{"compound": "BaMnB2O5", "space_group": "P21/c", "system": "(11-1) surface, ending in half a plane of Ba over O", "method": "r2SCAN+U", "surface energy [J/m2]": 0.6}
{"compound": "RbLiCu2(SO4)2(OH)·H2O", "space_group": "Cm", "method": "DFT (r2SCAN)", "CBM effective mass [m₀]": 12.00}
{"compound": "cobalt tin arsenide (Co3Sn3As4)", "space_group": "#7", "method": "r2SCAN+rVV10", "net magnetization [μB per atom]": 0.0}
{"compound": "hafnium iridium silicide (Hf4Ir7Si6)", "space_group": "#229", "method": "DFT (r2SCAN)", "unscreened free-electron (Drude) plasma energy [eV]": 2.40, "lowest bulk plasmon energy [eV]": 0.50, "interband threshold energy Eib [eV]": 1.02, "transparency window width above the plasmon energy [eV]": 0.52, "solar absorptance of an opaque sample [%]": 54, "luminous transmittance T_lum for a 10 nm thin film [%]": 20}
{"compound": "magnesium boronitride (Mg3BN3)", "space_group": "#123", "method": "DFT (LDA)", "remark": "doubtful: the gap is so narrow that the bands may be inverted", "mh* (harmonic average over directions) [m₀]": 0.775}
{"compound": "MgPb4S4Se", "space_group": "#166", "method": "DFT-PBEsol", "density [g/cc]": 7.169, "mean nearest-neighbour distance [Å]": 2.874, "lattice parameter along the a axis [Å]": 4.092, "lattice constant c [Å]": 50.80, "mean bond length between the Mg site and its 6 nearest neighbours [Å]": 2.714}
{"compound": "magnesium chromium titanium oxide (Mg30CrTiO32)", "space_group": "#123", "method": "r2SCAN+U", "NN Mg–O separation [Å]": 1.99, "NN Cr–O separation [Å]": 2.10, "NN Ti–O separation [Å]": 2.17}
{"compound": "HfTe5", "space_group": "Cmcm", "method": "HSE06 with spin-orbit coupling", "HSE06 band gap including spin–orbit coupling [eV]": 0.05}